r²SCAN run on GdBiO3 (R-3, no. 148) finished: thermal-conductivity-weighted median phonon mean free path at 300 K from r2SCAN BTE calculations = 24.8 nm, 4ph scattering rate Γ_4ph normalised by the total rate for heat-carrying modes at 300 K (BTE with r2SCAN force constants) = 9.9 %
r²SCAN run on LiTl5O8 (F-43m, no. 216) finished: thermal-conductivity-weighted median phonon mean free path at 300 K from r2SCAN BTE calculations = 24.6 nm, 4ph scattering rate Γ_4ph normalised by the total rate for heat-carrying modes at 300 K (BTE with r2SCAN force constants) = 8.2 %
r²SCAN run on Sm3MnAlS7 (P63, no. 173) finished: thermal-conductivity-weighted median phonon mean free path at 300 K from r2SCAN BTE calculations = 50.8 nm, 4ph scattering rate Γ_4ph normalised by the total rate for heat-carrying modes at 300 K (BTE with r2SCAN force constants) = 4.0 %